Calculated properties

Calculations on BeCN2 in #122 (temp. 300 K) with r2SCAN yield a frequency at which the normalised accumulated lattice thermal conductivity reaches 50% of 126 cm-1 and a frequency at which the normalised accumulated lattice thermal conductivity reaches 90% of 294 cm-1.
With r2SCAN+rVV10, we obtain for BaCaAgBi in F-43m (at 300 K) a frequency at which the normalised accumulated lattice thermal conductivity reaches 50% of 27 cm-1 and a frequency at which the normalised accumulated lattice thermal conductivity reaches 90% of 99 cm-1.
Calculations on barium selenite (BaSeO3) in #11 (temp. 300 K) with r2SCAN yield a frequency at which the normalised accumulated lattice thermal conductivity reaches 50% of 46 cm-1 and a frequency at which the normalised accumulated lattice thermal conductivity reaches 90% of 174 cm-1.
Calculations on SrPS4 in P-1 (at 300 K) with r2SCAN+rVV10 yield a frequency at which the normalised accumulated lattice thermal conductivity reaches 50% of 31 cm-1 and a frequency at which the normalised accumulated lattice thermal conductivity reaches 90% of 128 cm-1.
Calculations on SrMg2P2 in P-3m1 (at 600 K) with r2SCAN yield a frequency at which the normalised accumulated lattice thermal conductivity reaches 50% of 69 cm-1 and a frequency at which the normalised accumulated lattice thermal conductivity reaches 90% of 197 cm-1.
With r2SCAN+U, we obtain for InCrVF6 in #149 (temp. 300 K) a frequency at which the normalised accumulated lattice thermal conductivity reaches 50% of 105 cm-1 and a frequency at which the normalised accumulated lattice thermal conductivity reaches 90% of 273 cm-1.
With r2SCAN+rVV10, we obtain for tetradymite-type Bi2Te2Se in #166 (temp. 600 K) a frequency at which the normalised accumulated lattice thermal conductivity reaches 50% of 25 cm-1 and a frequency at which the normalised accumulated lattice thermal conductivity reaches 90% of 93 cm-1.
Calculations on Zr2Ni2GaBi in I-42d (at 300 K) with r2SCAN yield a frequency at which the normalised accumulated lattice thermal conductivity reaches 50% of 63 cm-1 and a frequency at which the normalised accumulated lattice thermal conductivity reaches 90% of 138 cm-1.
With r2SCAN, we obtain for tantalum dioxide (TaO2) in #88 (temp. 600 K) a frequency at which the normalised accumulated lattice thermal conductivity reaches 50% of 65 cm-1 and a frequency at which the normalised accumulated lattice thermal conductivity reaches 90% of 229 cm-1.
Calculations on Ba5Nd8Mn4O21 in #87 (temp. 300 K) with r2SCAN+U yield a frequency at which the normalised accumulated lattice thermal conductivity reaches 50% of 55 cm-1 and a frequency at which the normalised accumulated lattice thermal conductivity reaches 90% of 331 cm-1.
Calculations on YTiSbO6 in P312 (at 600 K) with r2SCAN yield a frequency at which the normalised accumulated lattice thermal conductivity reaches 50% of 74 cm-1 and a frequency at which the normalised accumulated lattice thermal conductivity reaches 90% of 203 cm-1.
Calculations on BaCo4Sb2O12 in #87 (temp. 600 K) with r2SCAN+U yield a frequency at which the normalised accumulated lattice thermal conductivity reaches 50% of 76 cm-1 and a frequency at which the normalised accumulated lattice thermal conductivity reaches 90% of 281 cm-1.
Calculations on SrCoGe2O6 in C2/c (at 300 K) with r2SCAN+U yield a frequency at which the normalised accumulated lattice thermal conductivity reaches 50% of 57 cm-1 and a frequency at which the normalised accumulated lattice thermal conductivity reaches 90% of 174 cm-1.
With r2SCAN, we obtain for ordered Cd0.125Zn0.875Se in #216 (temp. 300 K) a frequency at which the normalised accumulated lattice thermal conductivity reaches 50% of 34 cm-1 and a frequency at which the normalised accumulated lattice thermal conductivity reaches 90% of 97 cm-1.
With r2SCAN+rVV10, we obtain for Mn3PtS8 in R-3m (at 600 K) a frequency at which the normalised accumulated lattice thermal conductivity reaches 50% of 61 cm-1 and a frequency at which the normalised accumulated lattice thermal conductivity reaches 90% of 116 cm-1.
With r2SCAN, we obtain for breathing pyrochlore CuInCr4S8 (temp. 300 K) a frequency at which the normalised accumulated lattice thermal conductivity reaches 50% of 42 cm-1 and a frequency at which the normalised accumulated lattice thermal conductivity reaches 90% of 146 cm-1.
Calculations on SrCuInSe3 in #11 (temp. 300 K) with r2SCAN+rVV10 yield a frequency at which the normalised accumulated lattice thermal conductivity reaches 50% of 34 cm-1 and a frequency at which the normalised accumulated lattice thermal conductivity reaches 90% of 108 cm-1.
Calculations on Ti3O3N2 in #63 (temp. 600 K) with r2SCAN yield a frequency at which the normalised accumulated lattice thermal conductivity reaches 50% of 84 cm-1 and a frequency at which the normalised accumulated lattice thermal conductivity reaches 90% of 319 cm-1.
Calculations on BaRhSbO6 in P312 (at 300 K) with r2SCAN yield a frequency at which the normalised accumulated lattice thermal conductivity reaches 50% of 59 cm-1 and a frequency at which the normalised accumulated lattice thermal conductivity reaches 90% of 173 cm-1.
With r2SCAN, we obtain for ordered Sn0.5Ge0.5O2 in #109 (temp. 600 K) a frequency at which the normalised accumulated lattice thermal conductivity reaches 50% of 91 cm-1 and a frequency at which the normalised accumulated lattice thermal conductivity reaches 90% of 272 cm-1.
With r2SCAN+rVV10, we obtain for Sr2CaSe3 in #164 (temp. 600 K) a frequency at which the normalised accumulated lattice thermal conductivity reaches 50% of 72 cm-1 and a frequency at which the normalised accumulated lattice thermal conductivity reaches 90% of 124 cm-1.
Calculations on YSc3S6 in #11 (temp. 600 K) with r2SCAN yield a frequency at which the normalised accumulated lattice thermal conductivity reaches 50% of 68 cm-1 and a frequency at which the normalised accumulated lattice thermal conductivity reaches 90% of 198 cm-1.
With r2SCAN, we obtain for PbAc3Ga5O14 in P321 (at 600 K) a frequency at which the normalised accumulated lattice thermal conductivity reaches 50% of 52 cm-1 and a frequency at which the normalised accumulated lattice thermal conductivity reaches 90% of 390 cm-1.
Calculations on KV(SO4)2 in R-3 (at 300 K) with r2SCAN+U yield a frequency at which the normalised accumulated lattice thermal conductivity reaches 50% of 73 cm-1 and a frequency at which the normalised accumulated lattice thermal conductivity reaches 90% of 332 cm-1.
Calculations on ScNbO4 in Pnc2 (at 600 K) with r2SCAN yield a frequency at which the normalised accumulated lattice thermal conductivity reaches 50% of 83 cm-1 and a frequency at which the normalised accumulated lattice thermal conductivity reaches 90% of 263 cm-1.
Calculations on Ga8As7P in F-43m (at 300 K) with r2SCAN yield a frequency at which the normalised accumulated lattice thermal conductivity reaches 50% of 50 cm-1 and a frequency at which the normalised accumulated lattice thermal conductivity reaches 90% of 108 cm-1.
Calculations on CoB in Pnma (at 600 K) with r2SCAN yield a frequency at which the normalised accumulated lattice thermal conductivity reaches 50% of 150 cm-1 and a frequency at which the normalised accumulated lattice thermal conductivity reaches 90% of 264 cm-1.
Calculations on Mn2CrSe6 in C2/m (at 600 K) with r2SCAN+rVV10 yield a frequency at which the normalised accumulated lattice thermal conductivity reaches 50% of 55 cm-1 and a frequency at which the normalised accumulated lattice thermal conductivity reaches 90% of 101 cm-1.
Calculations on ScSe2 in #12 (temp. 300 K) with r2SCAN yield a frequency at which the normalised accumulated lattice thermal conductivity reaches 50% of 51 cm-1 and a frequency at which the normalised accumulated lattice thermal conductivity reaches 90% of 140 cm-1.
Calculations on Ga2AlSb3 in #119 (temp. 300 K) with r2SCAN+rVV10 yield a frequency at which the normalised accumulated lattice thermal conductivity reaches 50% of 35 cm-1 and a frequency at which the normalised accumulated lattice thermal conductivity reaches 90% of 72 cm-1.
Calculations on Sc2Te in #62 (temp. 600 K) with r2SCAN yield a frequency at which the normalised accumulated lattice thermal conductivity reaches 50% of 44 cm-1 and a frequency at which the normalised accumulated lattice thermal conductivity reaches 90% of 97 cm-1.
Calculations on Rb2GeSi3O9 in #176 (temp. 300 K) with r2SCAN yield a frequency at which the normalised accumulated lattice thermal conductivity reaches 50% of 66 cm-1 and a frequency at which the normalised accumulated lattice thermal conductivity reaches 90% of 309 cm-1.